First-principles data

| Formula | Symmetry | Method | Result |
|---|---|---|---|
| AlMoNaO5 | C2/c | PBE | unit cell volume 414.7 Å³; number of atoms in the cell 32 |
| Al2F5H | C2 | r2SCAN | unit cell volume (Z = 2) 166.5 Å³; volume per atom 10.41 Å³ |
| MoNi3 | Pm-3m | SevenNet-l3i5 (machine-learned potential) | unit cell volume 47.59 Å³; number of formula units Z 1; volume per atom 11.90 Å³ |
| CFe4GeTi2 | R-3m | PBEsol | unit cell volume (hexagonal axes, 24 atoms) 254.2 Å³ |
| Al3C3Nb2Zr4 | C2/c | r2SCAN | unit cell volume 780.5 Å³; number of atoms in the cell 48; volume per atom 16.26 Å³ |
| NaAlI4 | P212121 | r²SCAN+rVV10 | unit cell volume (Z = 4) 930.7 Å³ |
| F2RuS | C2/m | r²SCAN+rVV10 | unit cell volume (32 atoms) 480.3 Å³ |
| LiBiGeO4 | I-4 | r2SCAN | unit cell volume (14 atoms) 173.5 Å³ |
| AsBe2K2P | P-6m2 | SCAN | unit cell volume 129.4 Å³; number of atoms in the cell 6 |
| Nd4O4Se3 | Amm2 | r²SCAN+rVV10 | unit cell volume (22 atoms) 436.3 Å³; volume per atom 19.83 Å³ |
| IMgSbTe2 | C2/m | r2SCAN | unit cell volume (20 atoms) 671.3 Å³ |
| AsIn2Sb | P2_12_12_1 | r²SCAN+rVV10 | unit cell volume 490.7 Å³; number of formula units Z 4; volume per atom 30.67 Å³ |
| Ga2InSrZn | Imm2 | r2SCAN | unit cell volume (10 atoms) 221.7 Å³ |
| CoScTe | F-43m | PBE | unit cell volume 222.4 Å³; number of atoms in the cell 12; volume per atom 18.54 Å³ |
| Cd2MgS6Zn3 | P3m1 | PBEsol | unit cell volume 258.6 Å³; number of formula units Z 1 |
| Ba3CIr | Pmmm | r2SCAN | unit cell volume (5 atoms) 196.3 Å³; volume per atom 39.26 Å³ |